TaSiC₂ in P6₃mc, no. 186; SevenNet-0 (machine-learned potential) (remark: doubtful: it relaxed to a cell whose proportions differ from the given one's by over 8%); unit cell volume 96.10 Å³; number of atoms in the cell 8
Mn2Co3Si in P63/mmc; MACE-MPA-0 (machine-learned potential); conventional cell volume 140.8 Å³; number of formula units Z 2
Cs4BeP2 in R-3m; DFT (r2SCAN); conventional cell volume (hexagonal axes) 858.0 Å³; number of formula units Z 3
tetragonal spinel ZnV₂O₄; DFT-PBE; unit cell volume (Z = 4) 298.5 Å³
Y2PtGe6 in Cmce; DFT (r2SCAN); unit cell volume 1428 Å³; number of formula units Z 8
MgZn₅O₆ in Cm, no. 8; DFT-PBE; cell volume V (Z = 2) 296.8 Å³
ZnGeSn2N4 in I-4; DFT-PBEsol; volume of the conventional unit cell 224.2 Å³; number of atoms in the cell 16
germanium diselenide in P2₁/c, no. 14; SevenNet-0+D3(BJ) (machine-learned potential) (remark: doubtful: it relaxed to a cell whose proportions differ from the given one's by over 8%); volume of the unit cell (24 atoms) 639.6 Å³
Hf₂S₃ in R3̄, no. 148; DFT-PBEsol; volume of the conventional unit cell (hexagonal axes) 587.3 Å³; number of formula units Z 6; volume per atom 19.58 Å³
MgCuAl in Cmcm, no. 63; DFT (r2SCAN); unit cell volume 372.7 Å³; number of formula units Z 8
Pb₂MnO₄ in P4̄2₁c, no. 114; r²SCAN+U; cell volume V 855.7 Å³; number of atoms in the cell 56; volume per atom 15.28 Å³
Zn₂SnPbAs₂Sb₂ in P1, no. 1; PET-OMAD-S (machine-learned potential); volume of the unit cell 456.6 Å³; number of atoms in the cell 16
NaMoO2 in R-3m; r²SCAN+U; unit cell volume (hexagonal axes) 140.5 Å³; number of formula units Z 3
Pb2SbPO6 in Pmm2; DFT-PBE; unit cell volume (10 atoms) 160.9 Å³
Nb₁₂NiIn₃ in Pmmm, no. 47; DFT (r2SCAN); volume of the unit cell (Z = 1) 289.6 Å³
Ba₂HfReN₅ in P2₁/c, no. 14; DFT (r2SCAN); cell volume (Z = 4) 627.1 Å³